First-principles data

amorphous Si64Ti25Al11 oxide by r²SCAN+rVV10 (remark: a learned potential made the glass) => average Z*(Al) 2.81 e, average Z*(O) -1.79 e, average Z*(Si) 3.43 e, average Z*(Ti) 3.94 e
amorphous Ge47Se31Te22 by r²SCAN+rVV10 (remark: a learned potential made the glass) => average Z*(Ge) 2.23 e, average Z*(Se) -2.20 e, average Z*(Te) -1.61 e
In–Hf–Al–O glass (21.7 at.% In, 9.5 at.% Hf, 6.9 at.% Al and 61.9 at.% O) by r²SCAN+rVV10 (remark: a learned potential made the glass) => average Z*(Al) 2.83 e, average Z*(Hf) 4.79 e, average Z*(In) 3.28 e, average Z*(O) -2.19 e
amorphous Si70B23Ca7 oxynitride with 19% N by r²SCAN+rVV10 (remark: a learned potential made the glass; the cells have voids) => average Z*(B) 2.12 e, average Z*(Ca) 2.39 e, average Z*(N) -2.00 e, average Z*(O) -1.69 e, average Z*(Si) 3.20 e